beta-MoSi₂, As(Si)
functional: HSE06
remark: further charges may be stable
(+/0) thermodynamic transition level above the valence band edge: 0.54 eV
(+/0) thermodynamic transition level below the conduction band edge: 0.00 eV

BaCaSn2 (Cmcm), (010) surface
functional: r2SCAN
surface formation energy: 0.54 J/m²